Computed values

Formula; Space group; System; Functional; Result
GeSb2Se4; R-3m; -; r2SCAN+rVV10; bulk modulus B 40 GPa
CsTi2Cl7; P2/c; -; r2SCAN+U+rVV10 shifted to the HSE06 gap; "energy at which direct absorption first reaches 1 per micrometre 2.95 eV; computed absorption onset relative to the band gap 0.09 eV; energy at which direct absorption first reaches 10 per micrometre 4.65 eV; direct optical absorption coefficient α at λ = 589 nm 0.00 per μm; ideal PCE at 0.5 μm absorber thickness (direct transitions only) 3.0 %"
B2 RhGa; Pm-3m; electrons; HSE06 + spin-orbit coupling; "Seebeck coefficient at 300 K and a carrier concentration of 1e+18 cm⁻³ -3 μV/K; Seebeck coefficient at 300 K and a carrier concentration of 1e+19 cm⁻³ -3 μV/K; Seebeck coefficient at 300 K and a carrier concentration of 1e+20 cm⁻³ -3 μV/K; Seebeck coefficient at 300 K and a carrier concentration of 1e+21 cm⁻³ -3 μV/K"
GeIBr; P3m1; -; r2SCAN+rVV10; "E_hull 10 meV atom⁻¹; energy of cohesion 2.76 eV/atom; ρ 4.81 g/cc; E_form (SOC) -0.416 eV/atom"
half-Heusler YNiSb; -; vacant antimony site; DD-RSH-CAM; "ε(+1/0) − Ev 0.16 eV; Ec − ε(+1/0) 0.03 eV"
Ni2Hf3Si2O4; I4/mmm; double counting: following, bands: pbesol, kelvin: 600; PBEsol+DMFT at 600 K, paramagnetic; "Eg (DMFT, paramagnetic) 0.0 eV; DMFT mass enhancement 1/Z 1.02; DMFT electronic specific heat coefficient per formula unit 7.1 mJ/(mol K²); maximum persistent local magnetic moment along one axis in the paramagnetic state (DMFT) 0.02 μB; largest instantaneous local magnetic moment along one axis from DMFT 0.76 μB"
Ni3Al9Si; P6_3/mmc; -; r²SCAN; "reflectivity at 450 nm 71 %; reflectivity at 550 nm 73 %; reflectivity at 633 nm 73 %; reflectivity at 650 nm 73 %"
InGaB2As3Sb; Cm; -; HSE; heat of formation 0.05 eV/atom
Rh2SiSb; Pmc2_1; -; r²SCAN; "avg. Bader charge (Rh) -0.68 e; avg. Bader charge (Si) 0.80 e; avg. Bader charge (Sb) 0.55 e"
ReSbOF10; Cmmm; 121Sb Mössbauer parameters; r2SCAN+rVV10; "chemical isomer shift of antimony with respect to InSb 9.69 mm/s; antimony nuclear quadrupole coupling e²Qq -5.52 mm/s; electric field gradient (EFG) Vzz at antimony nuclei 12.6 ×10²¹ V/m²; asymmetry parameter η of the Sb EFG tensor 0.02"
Ba8Cu3In4N5; Immm; -; r2SCAN+rVV10; heat of formation -0.60 eV/atom
Cr2NiIr; P4/mmm; -; r²SCAN; "magnitude of CQ(Ni) 0.960 MHz; highest nuclear quadrupole resonance frequency of nickel 0.480 MHz"